Calculated properties

InGa₂AlTe₄ (P3m1) by vdW-DF-cx -> unit cell volume 502.7 Å³, number of atoms in the cell 16
Ca₂AgSbSe₄ (P2/m) by r²SCAN+rVV10 -> cell volume 199.1 Å³, number of formula units Z 1
Zr₂BeSi₃ (P6̄m2) by DFT-r2SCAN -> unit-cell volume 93.00 Å³, number of atoms in the cell 6
Ni₂AgCuIn₂ (P3m1) by HSEsol -> unit-cell volume (Z = 1) 88.06 Å³
LiCuAl2Se4 (I-4) by PET-OMat-S (machine-learned potential) -> cell volume V (Z = 2) 364.1 Å³, volume per atom 22.75 Å³
ScCdSn (P-62m) by DFT-PBEsol -> cell volume 202.0 Å³, number of formula units Z 3, volume per atom 22.44 Å³
C₁₄H₁₀In₂Cl₄O₄ (P1̄) by HSE06+D3(BJ) -> conventional cell volume 441.2 Å³, number of atoms in the cell 34
Ge₂MoO₆ (C2/c) by r²SCAN+U -> volume of the conventional unit cell 475.9 Å³, number of atoms in the cell 36
Mg₄GaSn (P4/mmm) by r²SCAN+SOC -> cell volume V (Z = 1) 144.2 Å³
TiVF₆ (I4/mmm) by DFT-PBEsol -> unit cell volume (Z = 2) 231.9 Å³
ditantalum hydride (Ta₂H) (I4₁/amd) by DFT-HSE06 -> volume of the conventional unit cell 304.1 Å³, number of atoms in the cell 24
SnHfSi₂O₈ (Cmm2) by DFT-HSE06 -> volume of the unit cell (24 atoms) 237.9 Å³
Ge2Si3 (R-3m) by r²SCAN+rVV10 -> cell volume V (hexagonal axes) 628.4 Å³, number of atoms in the cell 30
Mg₂Pd₃Zn₂ (Cmmm) by DFT-r2SCAN -> unit cell volume 216.9 Å³, number of atoms in the cell 14
HfZrCN (Pm) by DFT-PBEsol -> cell volume V (16 atoms) 192.7 Å³, volume per atom 12.04 Å³
LiGe₂N₃ (Cc) by DFT-r2SCAN -> unit cell volume 262.3 Å³, number of atoms in the cell 24
RbK4CuO2S (P4/mmm) by MACE-MPA-0 (machine-learned potential) -> cell volume V 251.1 Å³, number of atoms in the cell 9, volume per atom 27.89 Å³
Sc4FeAl3 (P4/mmm) by DFT-PBEsol -> volume of the unit cell (8 atoms) 141.6 Å³, volume per atom 17.70 Å³
LaScCu₂O₄ (C2/m) by DFT-r2SCAN -> volume of the conventional unit cell 248.7 Å³, number of atoms in the cell 16, volume per atom 15.55 Å³
CdB4Si (Pmmm) by PET-MAD-S 1.6 (machine-learned potential) -> cell volume (6 atoms) 61.01 Å³
SnSi₂Ge₃ (I4̄m2) by AM05 -> cell volume V (Z = 2) 286.9 Å³
Hf₃Fe₂In₃ (P6̄2m) by DFT-r2SCAN -> unit cell volume 151.8 Å³, number of atoms in the cell 8
Th2P2SeS (P21/m) by DFT-PBEsol -> unit cell volume (12 atoms) 258.8 Å³
BaCuSb (P6₃/mmc) by vdW-DF-cx -> cell volume V (6 atoms) 169.1 Å³